Computed values

Q: What does DFT (LDA) give for Ga2NAs in P3m1?
A: The unit cell volume (4 atoms) is 64.77 Å³.

Task: estimate the DFT (LDA) result for Y2CuZnAs2O2 in P-4m2.
Answer: unit cell volume 126.8 Å³, number of atoms in the cell 8 and volume per atom 15.85 Å³

Q: What does DFT (r2SCAN) give for TbNi2Si3 in I4/mmm?
A: The unit cell volume is 360.7 Å³ and the number of atoms in the cell is 24.

Q: What does r2SCAN+rVV10 give for In7Ir9S24 in R3?
A: The unit cell volume (hexagonal axes, Z = 3) is 2242 Å³.

Task: estimate the DFT (r2SCAN) result for Ru5NiAl6 in Cmmm.
Answer: unit cell volume (24 atoms) 312.8 Å³

Task: estimate the SevenNet-l3i5 (machine-learned potential) result for ScNbO4 in C2/m.
Answer: unit cell volume 340.7 Å³, number of formula units Z 4 and volume per atom 14.20 Å³

Task: estimate the vdW-DF-C09 result for InAl2NP2 in P3m1.
Answer: unit cell volume 113.3 Å³, number of atoms in the cell 6 and volume per atom 18.88 Å³

Task: estimate the DFT (LDA) result for CaZrZnGa in F-43m.
Answer: unit cell volume (Z = 4) 309.0 Å³

Q: What does DFT (PBE) give for Hf3SnO8 in Amm2?
A: The unit cell volume is 277.6 Å³ and the number of atoms in the cell is 24.

Task: estimate the rev-vdW-DF2 result for ordered Hf0.5Zr0.5Se1.75Te0.25 in Pm.
Answer: unit cell volume (12 atoms) 308.2 Å³ and volume per atom 25.69 Å³

Q: What does vdW-DF2 give for 1T-HfS2?
A: The unit cell volume is 73.18 Å³ and the number of formula units Z is 1.

Q: What does DFT (r2SCAN) give for MgHgSiS4 in I-4?
A: The unit cell volume is 338.8 Å³, the number of atoms in the cell is 14 and the volume per atom is 24.20 Å³.